{"formula": "α-quartz GeO₂", "case": "(N_O + v_O) complex", "xc": "PBE0", "remark": "N_O–v_O(0) has rearranged away from the named sites", "pairing energy for N_O× + v_O× → (N_O-v_O)× (> 0 is attractive) [eV]": 1.25}
{"formula": "wurtzite ZnO", "sg": "P63mc", "case": "Ga on Zn's site next to S on O's site", "xc": "HSE", "pairing energy for Ga_Zn• + S_O× → (Ga_Zn-S_O)• (> 0 is attractive) [eV]": -0.18}
{"formula": "hafnon (HfSiO₄)", "case": "(B_Si + P_Si) complex", "xc": "PBE0", "remark": "some electrons of B_Si–P_Si(-4) may be the host's own; B_Si–P_Si(-4) may not be converged; some electrons of P_Si(-3) may be the host's own", "pairing energy for B_Si′ + P_Si′′′ → (B_Si-P_Si)′′′′ (> 0 is attractive) [eV]": -0.53}
{"formula": "baddeleyite-type HfO₂", "case": "(Ba_Hf + W_Hf) complex", "xc": "HSE", "remark": "the host may rearrange around Ba_Hf–W_Hf(+3); the host may rearrange around Ba_Hf(+1); a lower state of Ba_Hf(+1) may be missing", "pairing energy for Fermi level at the host's own trapped hole's level (> 0 is attractive) [eV]": -0.54}
{"formula": "HfZrO4", "sg": "Pc", "case": "Mg on Hf's site next to Si on Hf's site, an ordered alloy", "xc": "HSE", "remark": "the host may rearrange around Mg_Hf–Si_Hf(+1); a lower state of Mg_Hf–Si_Hf(+1) may be missing; the host may rearrange around Mg_Hf(0)", "pairing energy for Mg_Hf× + Si_Hf• → (Mg_Hf-Si_Hf)• (> 0 is attractive) [eV]": 1.48}
{"formula": "wurtzite AlN", "sg": "P6₃mc, no. 186", "case": "(Ga_Al + Ga_Al) complex", "xc": "HSE", "pairing energy for Ga_Al× + Ga_Al× → (Ga_Al-Ga_Al)× (> 0 is attractive) [eV]": -0.01}
{"formula": "α-quartz SiO2", "sg": "P3221", "case": "Ga on Si's site next to S on O's site", "xc": "HSE", "remark": "Ga_Si–S_O(+3) has rearranged away from the named sites; Ga_Si–S_O(+3) may not be converged; S_O(+2) may not be converged; the host may rearrange around S_O(+2)", "pairing energy for Ga_Si• + S_O•• → (Ga_Si-S_O)••• (> 0 is attractive) [eV]": 4.65}
{"formula": "monoclinic Ga₂O₃", "case": "(Al_Ga + Gaᵢ) complex", "xc": "HSE", "pairing energy for Al_Ga× + Gaᵢ••• → (Al_Ga-Gaᵢ)••• (> 0 is attractive) [eV]": 0.11, "pairing energy for Al_Ga× + Gaᵢ• → (Al_Ga-Gaᵢ)• (> 0 is attractive) [eV]": -0.02}
{"formula": "4H-SiC", "case": "(v_Si + v_Si) complex", "xc": "HSE", "remark": "v_Si–v_Si(0) can rearrange into a lower defect; v_Si can rearrange into a lower defect", "pairing energy for p-type limit, EF = Ev (> 0 is attractive) [eV]": 0.51, "pairing energy for EF = Ev + Eg/2 (> 0 is attractive) [eV]": -0.04, "pairing energy for neutral pair from neutral constituents (> 0 is attractive) [eV]": 0.51}
{"formula": "c-In₂O₃", "case": "(Hᵢ + Hᵢ) complex", "xc": "PBE0", "pairing energy for Hᵢ• + Hᵢ• → (Hᵢ-Hᵢ)•• (> 0 is attractive) [eV]": -0.29}